Calculated properties

At the r²SCAN level, B2 NiMn [Pm-3m, No. 221] shows a unit cell volume (Z = 1) of 24.96 Å³ and a volume per atom of 12.48 Å³. According to PET-OMAD-S (machine-learned potential), Ga1 N7 Sc6 [I4/mmm, No. 139] has a unit cell volume of 306.2 Å³ and a number of formula units Z of 2.